Calculated properties

r2SCAN run on rhenium osmium boride (Re₂OsB₆) [P6₃/mmc, #194] finished: volume of the conventional unit cell = 162.7 Å³, number of formula units Z = 2
PBEsol run on SnCdZn2O4 [Pm] finished: volume of the conventional unit cell = 108.0 Å³, number of atoms in the cell = 8
HSE06 run on BaWO4 [I41/amd] finished: volume of the conventional unit cell (Z = 4) = 465.2 Å³
r2SCAN+rVV10 run on iridium zinc antimonide (IrZn₂Sb) [P1̄, #2] finished: volume of the conventional unit cell (80 atoms) = 1378 Å³, volume per atom = 17.22 Å³
r2SCAN+D3(BJ) run on Al₂S₂Se [C2/m, #12] finished: volume of the conventional unit cell = 421.5 Å³, number of atoms in the cell = 20
SevenNet-0 (machine-learned potential) run on Ba-Ni compound BaNi₃ [R3̄m, #166] finished: volume of the conventional unit cell (hexagonal axes, 12 atoms) = 239.4 Å³, volume per atom = 19.95 Å³
r2SCAN run on Li₂SiO₃ [Cmc2₁, #36] finished: volume of the conventional unit cell (Z = 4) = 234.0 Å³
r2SCAN+rVV10 run on barium magnesium chloride (Ba₂MgCl₆) [Fm3̄m, #225] finished: volume of the conventional unit cell (36 atoms) = 897.1 Å³
r2SCAN run on copper manganese oxide (CuMn₇O₁₂) [Im3̄, #204] finished: volume of the conventional unit cell = 386.8 Å³, number of atoms in the cell = 40
r2SCAN run on Sr2Al7Ge [P4mm] finished: volume of the conventional unit cell = 220.0 Å³, number of atoms in the cell = 10
PBE+U run on gadolinium ruthenium carbide (GdRuC₄) [Pbam, #55] finished: volume of the conventional unit cell = 261.8 Å³, number of atoms in the cell = 24
TM run on CTi₂ [P3̄m1, #164] finished: volume of the conventional unit cell (Z = 1) = 39.42 Å³, volume per atom = 13.14 Å³
r2SCAN+D3(BJ) run on Rb2AgAuTe2 [P-6m2] finished: volume of the conventional unit cell (6 atoms) = 198.8 Å³
r2SCAN run on magnesium tin oxide (MgSnO₃) [Pm3̄m, #221] finished: volume of the conventional unit cell (Z = 1) = 63.15 Å³
PBEsol run on Al₃GaBP₅ [Cm, #8] finished: volume of the conventional unit cell (Z = 2) = 367.8 Å³, volume per atom = 18.39 Å³
PBE run on ScAlO3 [R32] finished: volume of the conventional unit cell (hexagonal axes, 30 atoms) = 309.7 Å³